DFT results

PBEsol run on TiPN₃ (Amm2) finished: cell volume = 127.2 Å³, number of formula units Z = 2
SCAN run on CrB-type scandium monosilicide (Cmcm) finished: cell volume = 143.8 Å³, number of atoms in the cell = 8
LAK run on MgZnO₂ (R3m) finished: cell volume (hexagonal axes, 12 atoms) = 145.3 Å³, volume per atom = 12.11 Å³
PBE+D3(BJ) run on Mo₄SSe₃Te₄ (P3m1) finished: cell volume = 257.0 Å³, number of formula units Z = 1, volume per atom = 21.41 Å³
r²SCAN run on Sc₅InN₆ (P4/mmm) finished: cell volume (Z = 1) = 140.3 Å³
r2SCAN+rVV10 run on Cs₂TlBi₂ (C2/c) finished: cell volume (20 atoms) = 895.8 Å³
MACE-MPA-0 (machine-learned potential) run on CaCoOS (Pmmm) (remark: doubtful: it relaxed to a cell whose proportions differ from the given one's by over 8%) finished: cell volume (4 atoms) = 68.51 Å³
r²SCAN run on Ta3Rh (Fm-3m) finished: cell volume = 266.8 Å³, number of formula units Z = 4
PBEsol run on RbCrSe2O8 (P-3) finished: cell volume (12 atoms) = 182.9 Å³
CHGNet 0.3.0 (machine-learned potential) run on NiAs-type chromium(II) selenide (remark: not the ground state) finished: cell volume (4 atoms) = 77.04 Å³
PET-OMAD-S+D3(BJ) (machine-learned potential) run on ScB5N6 (P-62m) finished: cell volume (12 atoms) = 109.8 Å³
r²SCAN run on Ba₅Ga₅Sn (P-6m2) finished: cell volume = 342.5 Å³, number of formula units Z = 1, volume per atom = 31.14 Å³
MACE-MPA-0 (machine-learned potential) run on CrFePtNi (Pmm2) finished: cell volume = 51.43 Å³, number of formula units Z = 1, volume per atom = 12.86 Å³
PBE run on K₂CrS₂ (Cmc2₁) finished: cell volume = 526.8 Å³, number of formula units Z = 4, volume per atom = 26.34 Å³
PBEsol run on L12 TaCo₃ finished: cell volume = 46.25 Å³, number of formula units Z = 1, volume per atom = 11.56 Å³
LDA run on MnS (P63/mmc) finished: cell volume = 53.00 Å³, number of formula units Z = 2